Simulation summary

1. YIn2Bi [P4/mmm]: r2SCAN+rVV10 number of electrons in occupied 6s states per Bi atom 1.7, centroid of the occupied Bi 6s PDOS (E_F = 0) -11.18 eV, number of electrons in occupied 6p states per Bi atom 3.2, centroid of the occupied Bi 6p PDOS (E_F = 0) -3.32 eV
2. PdPtCuGe [F-43m]: r²SCAN number of electrons in occupied 4s states per Ge atom 1.4, centroid of the occupied Ge 4s PDOS (E_F = 0) -9.84 eV, number of electrons in occupied 4p states per Ge atom 2.9, centroid of the occupied Ge 4p PDOS (E_F = 0) -4.87 eV
3. KTaTeO6 [P-31c]: r²SCAN number of electrons in occupied 3p states per K atom 6.0, normalized first moment of the occupied K 3p projected density of states about the VBM -10.11 eV, number of electrons in occupied 5d states per Ta atom 2.3, normalized first moment of the occupied Ta 5d projected density of states about the VBM -3.16 eV, number of electrons in occupied 5s states per Te atom 0.7, normalized first moment of the occupied Te 5s projected density of states about the VBM -8.66 eV
4. CsKSnTe2Se [P-1]: r2SCAN+rVV10 number of electrons in occupied 5p states per Sn atom 2.2, number of electrons in occupied 5s states per Te atom 1.8, normalized first moment of the occupied Te 5s projected density of states about the VBM -10.13 eV, number of electrons in occupied 5p states per Te atom 4.6, normalized first moment of the occupied Te 5p projected density of states about the VBM -1.39 eV, number of electrons in occupied 4p states per Se atom 4.9
5. K2NaYI6 [R3]: r2SCAN+rVV10 number of electrons in occupied 3p states per K atom 6.0, normalized first moment of the occupied K 3p projected density of states about the VBM -12.61 eV, number of electrons in occupied 4d states per Y atom 1.8, number of electrons in occupied 5p states per I atom 5.5, normalized first moment of the occupied I 5p projected density of states about the VBM -1.04 eV
6. RaSr3Cl8 [I4/mmm]: r2SCAN+rVV10 number of electrons in occupied 3p states per Cl atom 5.8, normalized first moment of the occupied Cl 3p projected density of states about the VBM -1.16 eV
7. YRhSbO [P4/nmm]: r²SCAN number of electrons in occupied 5p states per Sb atom 3.4, centroid of the occupied Sb 5p PDOS (E_F = 0) -4.07 eV, number of electrons in occupied 2p states per O atom 4.9, centroid of the occupied O 2p PDOS (E_F = 0) -5.24 eV
8. Tl5Sn3Br12 [P-62m]: r2SCAN+rVV10 number of electrons in occupied 4p states per Br atom 5.3, centroid of the occupied Br 4p PDOS (E_F = 0) -2.38 eV
9. Sr3Ca5Mn7FeO24 [Cm]: r2SCAN+U number of electrons in occupied 3d states per Mn atom 4.8, centroid of the occupied Mn 3d PDOS (E_F = 0) -4.26 eV, number of electrons in occupied 3d states per Fe atom 5.6, centroid of the occupied Fe 3d PDOS (E_F = 0) -5.81 eV, number of electrons in occupied 2p states per O atom 5.1, centroid of the occupied O 2p PDOS (E_F = 0) -2.58 eV
10. Rb2Na3InI6 [C2/m]: r2SCAN+rVV10 number of electrons in occupied 4p states per Rb atom 6.0, normalized first moment of the occupied Rb 4p projected density of states about the VBM -10.54 eV, number of electrons in occupied 5s states per In atom 2.0, normalized first moment of the occupied In 5s projected density of states about the VBM -2.75 eV, number of electrons in occupied 5p states per In atom 1.0, number of electrons in occupied 5p states per I atom 5.6
11. BiPd2F8 [C2/m]: r2SCAN+rVV10 number of electrons in occupied 2p states per F atom 5.6, centroid of the occupied F 2p PDOS (E_F = 0) -4.76 eV
12. Y3RuAl3 [C2/m]: r²SCAN number of electrons in occupied 4d states per Y atom 2.0, centroid of the occupied Y 4d PDOS (E_F = 0) -1.75 eV, number of electrons in occupied 4d states per Ru atom 7.6, centroid of the occupied Ru 4d PDOS (E_F = 0) -2.09 eV, number of electrons in occupied 3p states per Al atom 2.2, centroid of the occupied Al 3p PDOS (E_F = 0) -2.16 eV
13. Rb2SbO(OH)5 [P-1]: r²SCAN number of electrons in occupied 2p states per O atom 5.1, normalized first moment of the occupied O 2p projected density of states about the VBM -2.46 eV, number of electrons in occupied 1s states per H atom 0.3, normalized first moment of the occupied H 1s projected density of states about the VBM -5.73 eV
14. Fe2IrPt [I4/mmm]: r²SCAN number of electrons in occupied 3d states per Fe atom 6.5, centroid of the occupied Fe 3d PDOS (E_F = 0) -3.79 eV, number of electrons in occupied 5d states per Ir atom 8.1, centroid of the occupied Ir 5d PDOS (E_F = 0) -3.26 eV, number of electrons in occupied 5d states per Pt atom 9.0, centroid of the occupied Pt 5d PDOS (E_F = 0) -4.21 eV
15. Bi5Cu4S10 [C2/m]: r²SCAN number of electrons in occupied 6s states per Bi atom 1.9, centroid of the occupied Bi 6s PDOS (E_F = 0) -10.56 eV, number of electrons in occupied 6p states per Bi atom 2.2, number of electrons in occupied 3d states per Cu atom 9.7, centroid of the occupied Cu 3d PDOS (E_F = 0) -1.93 eV, number of electrons in occupied 3p states per S atom 4.7
16. K3Mn2F7 [I4/mmm]: r2SCAN+U number of electrons in occupied 3p states per K atom 6.0, normalized first moment of the occupied K 3p projected density of states about the VBM -12.67 eV, number of electrons in occupied 3d states per Mn atom 5.2, normalized first moment of the occupied Mn 3d projected density of states about the VBM -1.67 eV, number of electrons in occupied 2p states per F atom 5.8, normalized first moment of the occupied F 2p projected density of states about the VBM -4.12 eV
17. MnAgZn4 [P4/mmm]: r²SCAN number of electrons in occupied 3d states per Mn atom 5.8, centroid of the occupied Mn 3d PDOS (E_F = 0) -3.18 eV, number of electrons in occupied 4d states per Ag atom 9.9, centroid of the occupied Ag 4d PDOS (E_F = 0) -5.47 eV, number of electrons in occupied 3d states per Zn atom 10, centroid of the occupied Zn 3d PDOS (E_F = 0) -7.86 eV
18. La3Mg2Ag [P4/mmm]: r²SCAN number of electrons in occupied 5d states per La atom 2.6, centroid of the occupied La 5d PDOS (E_F = 0) -1.22 eV, number of electrons in occupied 4f states per La atom 0.1, centroid of the occupied La 4f PDOS (E_F = 0) -0.81 eV, number of electrons in occupied 4d states per Ag atom 9.7, centroid of the occupied Ag 4d PDOS (E_F = 0) -5.00 eV
19. CrCoRh2 [Pmmm]: r²SCAN number of electrons in occupied 3d states per Cr atom 4.9, centroid of the occupied Cr 3d PDOS (E_F = 0) -2.12 eV, number of electrons in occupied 3d states per Co atom 7.6, centroid of the occupied Co 3d PDOS (E_F = 0) -2.91 eV, number of electrons in occupied 4d states per Rh atom 8.3, centroid of the occupied Rh 4d PDOS (E_F = 0) -2.87 eV
20. C2H10F7N2Ta [C2/c]: r2SCAN+rVV10 number of electrons in occupied 2p states per C atom 3.0, normalized first moment of the occupied C 2p projected density of states about the VBM -3.38 eV, number of electrons in occupied 2p states per F atom 5.6, normalized first moment of the occupied F 2p projected density of states about the VBM -1.96 eV
21. Ba3Pd8Ag [R3m]: r²SCAN number of electrons in occupied 5p states per Ba atom 5.9, centroid of the occupied Ba 5p PDOS (E_F = 0) -13.21 eV, number of electrons in occupied 4d states per Pd atom 9.5, centroid of the occupied Pd 4d PDOS (E_F = 0) -2.31 eV, number of electrons in occupied 4d states per Ag atom 9.9, centroid of the occupied Ag 4d PDOS (E_F = 0) -4.39 eV
22. MgMn5Ti(PO4)6 [P1]: r2SCAN+U number of electrons in occupied 2p states per O atom 5.1, normalized first moment of the occupied O 2p projected density of states about the VBM -4.36 eV
23. Fe6Pd5Pt [Immm]: r²SCAN number of electrons in occupied 3d states per Fe atom 6.5, centroid of the occupied Fe 3d PDOS (E_F = 0) -3.23 eV, number of electrons in occupied 4d states per Pd atom 9.3, centroid of the occupied Pd 4d PDOS (E_F = 0) -3.52 eV, number of electrons in occupied 5d states per Pt atom 9.1, centroid of the occupied Pt 5d PDOS (E_F = 0) -3.78 eV
24. CaLa2Co4Ga2 [C2/m]: r²SCAN number of electrons in occupied 5d states per La atom 2.4, centroid of the occupied La 5d PDOS (E_F = 0) -1.98 eV, number of electrons in occupied 4f states per La atom 0.2, centroid of the occupied La 4f PDOS (E_F = 0) -1.37 eV, number of electrons in occupied 3d states per Co atom 7.8, centroid of the occupied Co 3d PDOS (E_F = 0) -2.21 eV